compound & space group & theory & average on-site harmonic force constant for scandium [N/m] & average on-site harmonic force constant for sulfur [N/m] \\
\hline
Sc3S & Cmcm & r²SCAN & 104 & 103 \\